Simulation summary

Task: estimate the r2SCAN+rVV10 result for orthorhombic SiHBr (Pnma, #62).
Answer: total magnetic moment 0.00 μB/formula unit

Q: What does HSE give for monoclinic ZnFe2S4 (Pc, #7)?
A: The total magnetic moment per formula unit is 0.00 μB.

Q: What does r²SCAN give for tetragonal FePt2Cu (P4/mmm, #123)?
A: The net magnetic moment is 0.00 μB per formula unit.

Task: estimate the r2SCAN+rVV10 result for RhIn2Sn (P42/mnm).
Answer: magnetic moment per formula unit 0.00 μB

Task: estimate the r2SCAN+U result for Rb2LiTiF6 (Fm-3m) (remark: the magnetic order is undecided).
Answer: net magnetic moment 1.0 μB/formula unit

Q: What does r²SCAN give for edgarbaileyite (Hg6Si2O7)?
A: The magnetic moment is 0.00 μB/formula unit.

Q: What does HSE give for CsVSb (P4/nmm)?
A: The magnetic moment is 0.00 μB/formula unit.

Task: estimate the GGA-PBE result for tetragonal Hg2GeTe4 (I-42m, #121).
Answer: total magnetization 0.00 μB per formula unit